Simulation summary

Experimentally, Y2Co17 (R-3m) has a saturation moment per atom of 1.42 μB (Th2Zn17 type). rhombohedral Y2Co17 was studied in DFT (r2SCAN), where its magnetic moment per atom equals 1.51 Bohr magnetons per atom. the (0 1 0) In3PS3 surface [#31] (outermost layer InS, subsurface S, InS and InP) was studied in r2SCAN+rVV10, where its surface formation energy equals 0.71 J/m2. gamma-brass (Cu5Zn8) was studied in DFT (r2SCAN), where its reflectance at 450 nm equals 66 %, its reflectance at 550 nm equals 65 %, its reflectance at 633 nm equals 72 % and its reflectance at 650 nm equals 73 %. Within hybrid DFT (HSE06), C8H6ClNO [#14] is found to have a theoretical E_g (direct) of 4.19 eV and a theoretical electronic band gap E_g with SOC included of 4.19 eV. Electrons in SrAg2O2 [#141] was studied in HSE06+SOC, where its Seebeck coefficient at 600 K and a carrier concentration of 1e+18 cm⁻³ equals -589 μV K⁻¹, its Seebeck coefficient at 600 K and a carrier concentration of 1e+19 cm⁻³ equals -391 μV K⁻¹, its Seebeck coefficient at 600 K and a carrier concentration of 1e+20 cm⁻³ equals -199 μV K⁻¹ and its Seebeck coefficient at 600 K and a carrier concentration of 1e+21 cm⁻³ equals -59 μV K⁻¹. Within r2SCAN+rVV10, Ag2SnSbS4 [#31] is found to have a formation enthalpy of -0.23 eV/atom. ScIrCoSn [#216] was studied in v2-sregTM, where its N(E) within ~0.2 eV of E_F equals 0.315 states/eV per atom, its Fermi velocity averaged over the Fermi surface equals 5.273 10⁵ m/s, its spin polarization near E_F equals 76.62 % and its maximum spin magnetic moment on a single atom equals 1.229 Bohr magnetons. Within hybrid DFT (HSE06), Mg2CdHgS2Se2 [Pmm2] is found to have a mean atomic volume of 25.9 Å³/atom. Rb3PrNd2Te6 [#12] was studied in hybrid DFT (HSE06) (remark: 4f levels left out), where its theoretical E_g (direct) equals 2.45 eV, its theoretical electronic band gap E_g with SOC included equals 1.62 eV and its theoretical smallest direct gap including spin–orbit coupling (SOC) equals 2.33 eV. melt-quenched amorphous Al-Y-Si-O (cation ratio Al:Y:Si = 54:31:15) was studied in r2SCAN+rVV10 (remark: a learned potential made the glass), where its material density equals 3.77 g/cm3. Within r2SCAN and r2SCAN+rVV10, BaAgBiTe3 [#11] is found to have an ε_inf of 10.7, an ε_ionic of 18.1, an optical index n of 3.27, a birefringence magnitude of 0.559, an electronic zero-frequency reflectivity R(0) of 0.283 and an electronic polarizability of 37.4 Å³ per formula unit. SrP3 [#12] was studied in DFT (r2SCAN), where its ε_1 at 633 nm equals 13 and its imaginary relative permittivity (2nk) at 633 nm equals 4.3. Within DFT (r2SCAN), w-BN [#186] (at T = 600 K) is found to have a phonon frequency below which 50% of the heat is carried of 530 cm^-1 and a phonon frequency below which 90% of the heat is carried of 781 cm^-1. V substituting for Nb (next to 4 C and 1 N) in Zr2Nb2CN [P4mm] (1 in 8) was studied in vdW-DF3-opt2, where its N(E) within ~0.4 eV of E_F equals 0.772 states/eV per atom. C2H5F6N2Bi [#14] was studied in r2SCAN+D3(BJ), where its D_calc equals 3.528 g/cm3, its mean nearest-neighbour (NN) spacing equals 1.473 Å, its lattice parameter along the a axis equals 7.670 Å, its b lattice parameter equals 9.415 Å, its c equals 10.01 Å and its angle β between the conventional lattice vectors a and c equals 97.98 deg. Within DFT (r2SCAN), NiPd3 [#25] is found to have a DOS(E_F) of 1.08 per eV per atom.